Computed values

Within r2SCAN+rVV10, K3Sb2ScSe6 in C2/m is found to have a Se 4p orbital occupancy per atom of 4.8 and a selenium 4p band centre (filled states only, valence band top at zero) of -2.27 eV. Al2Ru3Si3 in P-1 was studied in r2SCAN + SOC (remark: The undoped crystal's own electrons and holes change the coefficient by 10 μV/K or more up to 10¹⁸ per cm³ at 300 K, up to 10¹⁹ at 600 K and up to 10²⁰ at 900 K, and the second set's often at heavier doping and lower temperature too. Those values hang on the gap, and on giving electrons and holes the same relaxation time. HSE06 gives these bands a gap of 0.60 eV), where its Seebeck coefficient α without doping (third most conductive axis, T = 300 K) equals 259 μV/K, its Seebeck coefficient α without doping (third most conductive axis, T = 600 K) equals 204 μV/K and its Seebeck coefficient α without doping (third most conductive axis, T = 900 K) equals 168 μV/K. sodium tetraselenide in I-42d was studied in r2SCAN+rVV10, where its n-type DOS effective mass equals 4.2 m₀, its Nc at 300 K equals 2.2e+20 per cm³, its gap to the next-higher conduction band equals 0.00 eV, its valence-band hole effective mass equals 6.2 m₀, its m*_DOS,h equals 16 m₀ and its effective density of states at the valence band edge at 300 K equals 1.6e+21 per cm³. BaLaMg4Pt2 in Amm2 was studied in r2SCAN meta-GGA, where its Drude plasma frequency equals 3.13 eV, its rms Fermi velocity ⟨v_F²⟩^(1/2) equals 3.99 ×10⁵ m/s, its ρ·λ equals 21.8 ×10⁻¹⁶ Ω m², its minimum plasma frequency equals 2.36 eV, its max. plasma freq. equals 3.89 eV and its resistivity–mean free path product along the best axis equals 14.6 ×10⁻¹⁶ Ω m².